| Compound | Symmetry | Functional | Reflectance at 450 nm [%] | Reflectance at 550 nm [%] | Reflectance at 633 nm [%] | Reflectance at 650 nm [%] |
|---|---|---|---|---|---|---|
| Ba-Y-In compound BaY2In3 | P4/mmm | DFT-r2SCAN | 55 | 57 | 56 | 56 |
| ScGaGe2 | I4/mmm | DFT-r2SCAN | 73 | 69 | 69 | 69 |
| Ca-Ag-Sn-Bi compound Ca3AgSn3Bi2 | P-62m | r²SCAN+rVV10 | 58 | 49 | 46 | 45 |
| Ti-V-Ag compound TiVAg | I4/mmm | DFT-r2SCAN | 60 | 61 | 59 | 60 |
| Sr-Pd-Pt-Sn compound Sr2PdPt3Sn4 | P-4m2 | DFT-r2SCAN | 49 | 62 | 66 | 68 |
| Ba-Au-Sn compound BaAuSn4 | Cmcm | DFT-r2SCAN | 65 | 65 | 63 | 62 |
| Mg2AgGa3 | Fmmm | DFT-r2SCAN | 73 | 77 | 79 | 78 |
| Sc-Fe-Os compound ScFeOs | Imma | DFT-r2SCAN | 55 | 57 | 60 | 61 |